In₂Te₅ (space group Cmc2₁), two-dimensional crystal, number of layers: 1; PBE+D3(BJ); energy of cleavage 0.39 J/m²
WMoTe₄ (space group Pmn2₁), two-dimensional crystal, 2-layer; r²SCAN (remark: doubtful: it includes the strain energy of another functional's geometry); energy of cleavage -0.07 J/m²
SnPtSe4 (space group C2/m), sheet, 3 layers; r²SCAN+D3(BJ)-ATM; energy of cleavage 0.26 J/m²
TaSnSe₄ (space group C2/m), two-dimensional crystal, number of layers: 1; PBE+D3(BJ); energy of cleavage 0.46 J/m²
ε-GaTe, two-dimensional crystal, 3-layer; PBEsol+D3; energy of cleavage 0.34 J/m²
Hf₂ZrS₆ (space group C2/m), two-dimensional crystal, 2-layer; PET-OMAD-S+D3(BJ) (machine-learned potential); energy of cleavage 0.71 J/m²
HfTe2 (space group P-3m1), sheet, 2 layers; LDA; energy of cleavage 0.31 J/m²
Zn2PBr (space group P3m1), sheet, 4 layers; SevenNet-l3i5+D3(BJ) (machine-learned potential); energy of cleavage 0.30 J/m²
In₂GaSe₃ (space group P1), two-dimensional crystal, 2-layer; PBE+D3(BJ); energy of cleavage 0.31 J/m²
BiSbTe₃ (space group P2/m), two-dimensional crystal, number of layers: 1; MACE-MPA-0 (machine-learned potential) (remark: doubtful: it includes the strain energy of another functional's geometry); energy of cleavage 0.05 J/m²
1T-SnSSe, two-dimensional crystal, 4-layer; r²SCAN+rVV10; energy of cleavage 0.29 J/m²
GeBi₂Te₄ (space group R3̄m), two-dimensional crystal, 2-layer; rev-vdW-DF2; energy of cleavage 0.33 J/m²
GeSSe (space group P3m1), sheet, 1 layer; PET-OMat-S+D3(BJ) (machine-learned potential); energy of cleavage 0.33 J/m²
MoSeTe (space group P3̄m1), two-dimensional crystal, 4-layer; PBE+D3(BJ); energy of cleavage 0.56 J/m²
HfSbCl (space group P3m1), two-dimensional crystal, 3-layer; PBE+D3(BJ); energy of cleavage 0.43 J/m²
Pt₄SeS₇ (space group P3m1), two-dimensional crystal, 2-layer; PET-OMat-S+D3(BJ) (machine-learned potential); energy of cleavage 0.64 J/m²
TiSSe (space group P3m1), two-dimensional crystal, 3-layer; LDA; energy of cleavage 0.31 J/m²
beta-InSe (space group P6₃/mmc), two-dimensional crystal, number of layers: 1; PBE+D3(BJ); energy of cleavage 0.29 J/m²
GeS (space group R3m), sheet, 3 layers; LDA; energy of cleavage 1.25 J/m²
TiSnS₄ (space group P2/m), two-dimensional crystal, 2-layer; LDA; energy of cleavage 0.30 J/m²
Bi4Se3Te3 (space group P2/m), sheet, 1 layer; LDA; energy of cleavage 0.33 J/m²
Sb2SSeTe (space group R3m), sheet, 3 layers; PBE+D3(BJ); energy of cleavage 0.43 J/m²
GeBiSbS₄ (space group R3m), two-dimensional crystal, 2-layer; rev-vdW-DF2; energy of cleavage 0.32 J/m²
VSn₂S₃Se₃ (space group Cm), two-dimensional crystal, number of layers: 1; PBE+D3(BJ); energy of cleavage 0.38 J/m²
BiAsSeTe₂ (space group R3m), two-dimensional crystal, 3-layer; PET-OMAD-S+D3(BJ) (machine-learned potential); energy of cleavage 0.78 J/m²
TiSnSe₄ (space group Pmn2₁), two-dimensional crystal, 4-layer; optB88-vdW; energy of cleavage 0.38 J/m²
Hf₂ZrSe₆ (space group R3̄), two-dimensional crystal, 2-layer; SevenNet-l3i5+D3(BJ) (machine-learned potential); energy of cleavage 0.45 J/m²
Ga4SeS3 (space group Cm), sheet, 2 layers; r²SCAN+D3(BJ); energy of cleavage 0.27 J/m²
rhombohedral Sb₂Te₃ (space group R3̄m), two-dimensional crystal, number of layers: 1; PET-OMat-S+D3(BJ) (machine-learned potential); energy of cleavage 0.38 J/m²
Sn₂PtS₂Se₄ (space group Cm), two-dimensional crystal, 2-layer; PET-OMat-S+D3(BJ) (machine-learned potential); energy of cleavage 0.44 J/m²
Mo4S3Te5 (space group Pm), sheet, 2 layers; PBE+D3(BJ); energy of cleavage 0.70 J/m²
Hg₂AsI (space group R3m), two-dimensional crystal, number of layers: 1; PBE+D3(BJ); energy of cleavage 0.29 J/m²